DFT results

| formula | space group | system | expt. | theory | remark | result |
|---|---|---|---|---|---|---|
| CsCl-type RhIn | Pm-3m, No. 221 | - | - | DFT-PBEsol | - | mean Fermi velocity ⟨v<sub>F</sub>⟩ 3.790 10⁵ m/s |
| ZrFe6Ga6 | Immm | - | - | DFT-r2SCAN | - | volume scaling exponent of the magnetic moment 0.95; bulk modulus of elasticity 133 GPa |
| Sr<sub>2</sub>MnMoO<sub>6</sub> | P2<sub>1</sub>/c, No. 14 | (001) face, terminated by 2 O over MnMo, from the bulk band edges | - | r²SCAN+U | - | surface EA 3.8 eV |
| ZnMnTeO<sub>6</sub> | P312, No. 149 | (0001) face | - | HSE06, as a correction to r²SCAN+U+rVV10 | - | HSE06 depth of the valence band maximum below the vacuum level 8.76 eV; electron affinity χ of the lowest-energy surface calculated with HSE06 4.92 eV |
| 1T-chromium ditelluride | - | - | - | r²SCAN+rVV10 | - | energy barrier for interlayer sliding 5.00 meV Å⁻²; barrier height for layer gliding (at the higher-barrier gap where there are two) 5.00 meV Å⁻² |
| NdPS | Pnma, No. 62 | - | - | DFT-r2SCAN | - | upper limit of the phonon spectrum 434 cm⁻¹; phonon band centre 208 cm⁻¹; Debye temperature θ<sub>D</sub> from the average phonon frequency 400 K; largest phonon band gap 50 cm⁻¹; zero-point vibrational energy 38.8 meV atom⁻¹; specific heat c<sub>v</sub> at 298 K 0.328 J g⁻¹ K⁻¹ |
| Gd<sub>2</sub>OS<sub>2</sub> | P2<sub>1</sub>/c, No. 14 | temp. 600 K | - | DFT-r2SCAN | - | κ<sub>lat</sub> (a axis) 1.7 W m-1 K-1; κ<sub>ph</sub> ∥ b 2.1 W m-1 K-1; phonon thermal conductivity parallel to c 1.8 W m-1 K-1 |
| barium thioaluminate | I422, No. 97 | - | - | r²SCAN+rVV10 | - | upper limit of the phonon spectrum 524 cm⁻¹; phonon band centre 248 cm⁻¹; Debye temperature θ<sub>D</sub> from the average phonon frequency 475 K; largest phonon band gap 28 cm⁻¹; zero-point vibrational energy 46.1 meV atom⁻¹; specific heat c<sub>v</sub> at 298 K 0.472 J g⁻¹ K⁻¹ |
| Na<sub>3</sub>CdIn<sub>3</sub>Cl<sub>8</sub> | R-3m, No. 166 | - | - | r²SCAN+rVV10 | - | computed direct band gap 3.00 eV |
| InVF<sub>3</sub> | C2/m, No. 12 | - | - | r²SCAN+U+rVV10 shifted to the HSE06 gap | - | computed E<sub>onset</sub> − E<sub>g</sub> 0.14 eV; direct optical absorption onset E<sub>onset</sub> at 10 μm⁻¹ 3.89 eV; direct absorption coefficient at 589 nm 2.1 per μm; ideal solar cell efficiency η (thickness L = 0.5 μm, direct absorption) 19.2 % |
| TaCrGaC | P-3m1 | (11-20) surface, 7.5 Å film | - | DFT-PBEsol | - | computed electronic band gap 0.0 eV |
| Y<sub>4</sub>Hf<sub>3</sub>O<sub>12</sub> | P-1, No. 2 | oxygen vacancy (V<sub>O</sub>), Wyckoff position 2i (0.33, 0.42, 0.53) | - | DD-RSH-CAM | further charges may be stable | (2+/+) defect level above the top of the valence band 4.78 eV; (2+/+) defect level below the bottom of the conduction band 2.59 eV; (+/0) defect level above the top of the valence band 5.11 eV; (+/0) defect level below the bottom of the conduction band 2.26 eV |
| BeAl<sub>2</sub>O<sub>4</sub>(100)/Pt(001) interface | - | - | - | r²SCAN+rVV10 | this method failed a lab check: a work of adhesion's change between two substrates | ideal work of separation (W<sub>sep</sub>) 1.83 J/m2; work of adhesion (capped at twice the metal surface energy) 1.83 J/m2; equilibrium wetting angle θ<sub>eq</sub> 106 ° |
| CaTi<sub>2</sub>IrO<sub>8</sub> | Cmmm, No. 65 | 193Ir Mössbauer spectrum | - | DFT-r2SCAN | - | Ir IS vs. Ir metal 0.64 mm/s |
| romarchite (tin monoxide) | - | - | a = 3.81 Å (tP4) | r²SCAN+D3 | - | a-axis lattice constant 3.795 angstrom; unit-cell parameter c 4.787 angstrom |
| KNbO<sub>3</sub>(100) [Amm2] covered by LaMg<sub>3</sub>(100) [Fm-3m] | - | - | - | r²SCAN+rVV10 | this method failed a lab check: work of separation | separation work 0.966 J/m2 |